Computed values

## rhombohedral ScGeSbS4 (R3m)
r2SCAN+rVV10 results
volume of the conventional unit cell (hexagonal axes, 21 atoms): 471.5 Å³
volume per atom: 22.45 Å³

## trigonal Cd2HgSe2S (P3m1)
r2SCAN meta-GGA results
volume of the conventional unit cell: 334.6 Å³
number of formula units Z: 2

## orthorhombic Lu2Te3 (Fddd)
r2SCAN meta-GGA results
volume of the conventional unit cell: 2665 Å³
number of formula units Z: 16
volume per atom: 33.32 Å³

## cubic Mo6SiAs (Pm-3)
HSE06 hybrid DFT results
volume of the conventional unit cell (Z = 1): 116.3 Å³

## cubic CuPt2S4 (Fd-3m)
r2SCAN meta-GGA results
volume of the conventional unit cell (56 atoms): 989.0 Å³

## tetragonal Y2NiN2 (I4/mmm)
DFT (PBEsol) results
volume of the conventional unit cell (10 atoms): 139.3 Å³

## amblygonite (LiAl(PO4)F)
r2SCAN meta-GGA results
volume of the conventional unit cell (16 atoms): 157.8 Å³
volume per atom: 9.860 Å³

## rhombohedral LiNbS3 (R3c)
DFT (PBE) results
volume of the conventional unit cell (hexagonal axes): 588.6 Å³
number of formula units Z: 6
volume per atom: 19.62 Å³

## YCr2Si2 (I4/mmm)
r2SCAN meta-GGA results
volume of the conventional unit cell: 169.8 Å³
number of atoms in the cell: 10
volume per atom: 16.98 Å³

## Hf3Ni4Ge4 (Immm)
DFT-LDA results
volume of the conventional unit cell: 309.5 Å³
number of atoms in the cell: 22
volume per atom: 14.07 Å³

## monoclinic NiNb2O6 (C2/m)
CHGNet 0.3.0 (machine-learned potential) results
volume of the conventional unit cell (Z = 2): 227.6 Å³
volume per atom: 12.64 Å³

## CdNSe3 (R-3)
r2SCAN+D3(BJ) results
volume of the conventional unit cell (hexagonal axes): 630.0 Å³
number of formula units Z: 6
volume per atom: 21.00 Å³

## tetragonal Ba2Pt3HgSn4 (P-4m2)
PET-OMat-S (machine-learned potential) results
volume of the conventional unit cell (10 atoms): 259.6 Å³

## rhombohedral Sc4GaAl3N8 (R3m)
DFT (PBEsol) results
volume of the conventional unit cell (hexagonal axes): 473.8 Å³
number of formula units Z: 3

## tetragonal Ca2La2Cu3O8 (I4/mmm)
r2SCAN+U results
volume of the conventional unit cell (30 atoms): 375.6 Å³

## Mg3Nb2O8 (C2/m)
DFT-LDA results
volume of the conventional unit cell: 298.2 Å³
number of formula units Z: 2

## half-Heusler ZrPtSn
DFT (PBEsol) results
volume of the conventional unit cell: 253.8 Å³
number of formula units Z: 4

## hexagonal KPt2Al (P63/mmc)
r2SCAN meta-GGA results
volume of the conventional unit cell (Z = 2): 199.3 Å³
volume per atom: 24.91 Å³

## monoclinic PbMg5Se6 (C2/m)
SevenNet-l3i5 (machine-learned potential) results
volume of the conventional unit cell (Z = 2): 539.9 Å³

## rhombohedral Ca2Co3Pt (R-3m)
DFT-LDA results
remark: doubtful
volume of the conventional unit cell (hexagonal axes): 267.9 Å³
number of formula units Z: 3

## monoclinic Sb3AsO6 (P21)
r2SCAN+rVV10 results
volume of the conventional unit cell (20 atoms): 324.6 Å³

## tetragonal BaIrPdGe2 (I-4m2)
r2SCAN meta-GGA results
volume of the conventional unit cell (10 atoms): 220.8 Å³

## trigonal AgSbSeTe (P3m1)
DFT (PBE) results
volume of the conventional unit cell (4 atoms): 107.5 Å³

## hexagonal ZrNbGaC (P-6m2)
r2SCAN meta-GGA results
volume of the conventional unit cell: 124.5 Å³
number of atoms in the cell: 8
volume per atom: 15.56 Å³

## tetragonal HfCr2Pd9 (I4/mmm)
DFT (PBE) results
volume of the conventional unit cell (24 atoms): 370.3 Å³
volume per atom: 15.43 Å³

## CeRuBiO (P4/nmm)
DFT (PBEsol) results
volume of the conventional unit cell (Z = 2): 151.2 Å³
volume per atom: 18.90 Å³

## cubic Na7Li (Fm-3m)
r2SCAN meta-GGA results
volume of the conventional unit cell (32 atoms): 1132 Å³

## monoclinic MoIrGe2 (P21)
r2SCAN meta-GGA results
volume of the conventional unit cell: 121.5 Å³
number of formula units Z: 2

## tetragonal PdAuIn4 (P4/mmm)
r2SCAN meta-GGA results
volume of the conventional unit cell: 135.8 Å³
number of formula units Z: 1

## In2Hf2O7 (C2/m)
PET-OMat-S (machine-learned potential) results
volume of the conventional unit cell (Z = 2): 341.6 Å³

## monoclinic Rb2KCoF6 (C2/m)
r2SCAN+U results
volume of the conventional unit cell: 343.0 Å³
number of atoms in the cell: 20

## tetragonal HfZr2N3 (I4/mmm)
DFT-LDA results
volume of the conventional unit cell (12 atoms): 136.5 Å³